Computed values

Zr2BBr2 (space group R-3m, rhombohedral) by r²SCAN+rVV10 -> density ρ 5.57 g/cm3, energy relative to the most stable decomposition products -84 meV/atom, energy of cohesion 5.60 eV per atom, D(EF) 0.24 per eV per atom
InGa3 (space group Pmc21) by r2SCAN -> density ρ 6.25 g/cm3, energy of cohesion 2.70 eV per atom, D(EF) 0.16 per eV per atom
HfTaGaC (space group R3m) by r2SCAN -> density ρ 12.15 g/cm3, energy relative to the most stable decomposition products 84 meV/atom, energy of cohesion 6.86 eV per atom, D(EF) 0.28 per eV per atom
NaInF4 (space group I41/amd, tetragonal) by r2SCAN -> density ρ 4.96 g/cm3
potassium tetrachloromanganate(II) (K2MnCl4) (space group I4/mmm, tetragonal) by r²SCAN+U -> density ρ 2.32 g/cm3, energy relative to the most stable decomposition products 13 meV/atom
anti-K2NiF4-type K4OBr2 by r²SCAN+rVV10 -> density ρ 2.60 g/cm3, energy relative to the most stable decomposition products 2 meV/atom, energy of cohesion 3.01 eV per atom
YOsSi (space group Pnma, orthorhombic) by r2SCAN -> density ρ 9.51 g/cm3, energy of cohesion 6.37 eV per atom, D(EF) 0.828 per eV per atom
Nb9Ni4Ge (space group I4/mcm, tetragonal) by r2SCAN -> density ρ 8.73 g/cm3, energy relative to the most stable decomposition products 20 meV/atom, energy of cohesion 5.97 eV per atom, D(EF) 0.93 per eV per atom
CeFe4B4 (space group P42/n, tetragonal) by PBE -> density ρ 7.25 g/cm3, energy relative to the most stable decomposition products -79 meV/atom, energy of cohesion 5.95 eV per atom, D(EF) 0.08 per eV per atom
Cu2HgSiS4 (space group Pmn21, orthorhombic) by r²SCAN+rVV10 -> density ρ 5.30 g/cm3, energy relative to the most stable decomposition products -5 meV/atom, energy of cohesion 3.76 eV per atom; vs experimental value: density 5.2271 g/cm³ (orthorhombic, X-ray density)
Cd3AsI3 (space group Pm, monoclinic) by r²SCAN+rVV10 -> density ρ 5.13 g/cm3, energy relative to the most stable decomposition products 15 meV/atom, energy of cohesion 2.13 eV per atom
δ-Ni2Al3 by PBE -> density ρ 4.74 g/cm3, energy relative to the most stable decomposition products -21 meV/atom, energy of cohesion 4.57 eV per atom, D(EF) 0.27 per eV per atom; vs experimental value: density 4.9 g/cm³
ordered CuI0.5Br0.5 (space group Pnma, orthorhombic) by r²SCAN+D4 -> density ρ 5.67 g/cm3, energy relative to the most stable decomposition products 31 meV/atom
Lu4Ni (space group Pbcm, orthorhombic) by PBE -> density ρ 9.94 g/cm3, energy relative to the most stable decomposition products 29 meV/atom, energy of cohesion 4.47 eV per atom, D(EF) 1.35 per eV per atom
GdPdAl (space group Pnma, orthorhombic) by r2SCAN -> density ρ 7.98 g/cm3, energy relative to the most stable decomposition products -48 meV/atom, energy of cohesion 4.77 eV per atom, D(EF) 0.46 per eV per atom
MnCl2 (space group Pnma) by r²SCAN+U+rVV10 -> density ρ 3.08 g/cm3, energy relative to the most stable decomposition products -520 meV/atom; vs experimental value: MnCl2 (R-3m): density 3 g/cm³ (298 K, X-ray lattice constants)